Computed values

## NaGeP (space group P3m1)
PBEsol results
single-crystal elastic constant C13: 15.62 GPa
single-crystal elastic constant C33: 60.92 GPa
single-crystal elastic constant C44: 15.08 GPa
Poisson's ratio (Hill): 0.239
longitudinal acoustic velocity (polycrystalline average): 4.849 km/s
transverse sound velocity v$_t$ of the polycrystalline aggregate: 2.840 km/s

## Zr$_2$WAl (space group P4/mmm), same cell size and shape as Ti$_2$WAl
PBEsol results
single-crystal elastic constant C13: 197.8 GPa
single-crystal elastic constant C33: 308.3 GPa
single-crystal elastic constant C44: 103.6 GPa
Poisson's ratio (Hill): 0.344
longitudinal acoustic velocity (polycrystalline average): 5.907 km/s
transverse sound velocity v$_t$ of the polycrystalline aggregate: 2.879 km/s